Calculated properties

[r2SCAN meta-GGA] Ti2VMnOs4 (P4/mmm, No. 123): bulk modulus K = 267 GPa
[PET-OMAD-S (machine-learned potential)] rock-salt SnTe: bulk modulus K = 44 GPa; vs measured: bulk modulus = 44.7 GPa (cubic, single crystal, 150 K, from single-crystal elastic constants)
[DFT (PBEsol)] Cu4BrCl3 (P-43m, No. 215): bulk modulus K = 60 GPa
[DFT (PBEsol)] wurtzite InP: bulk modulus K = 67 GPa; vs measured: InP (cubic, F-43m): bulk modulus = 71 GPa
[r2SCAN meta-GGA] NiTa2N2 (I4/mmm, No. 139): bulk modulus K = 303 GPa
[r2SCAN+rVV10] Tl2GeF6 (Fm-3m, No. 225): bulk modulus K = 28 GPa
[PET-OMAD-S (machine-learned potential)] ω-Ti, 6 GPa: bulk modulus K = 131 GPa; vs measured: Ti (ω, P6/mmm) at ambient pressure: bulk modulus = 138 GPa
[DFT (PBEsol)] Heusler LiIrGa2, 12 GPa: bulk modulus K = 197 GPa
[PBE+D3(BJ)] GaAlO3 (R3m), -0.5% biaxial strain in the (0001) plane: bulk modulus K = 107 GPa
[PBE+D3(BJ)] SiC (Cmmm, No. 65), +6.75% shear, axes [010] and [100]: bulk modulus K = 114 GPa; vs measured: unstrained SiC (β (cubic), F-43m): bulk modulus = 224 GPa
[optB86b-vdW] TaVC2 (P4/mmm, No. 123): bulk modulus K = 317 GPa
[r2SCAN+rVV10] BaHgGa (P63/mmc): bulk modulus K = 37 GPa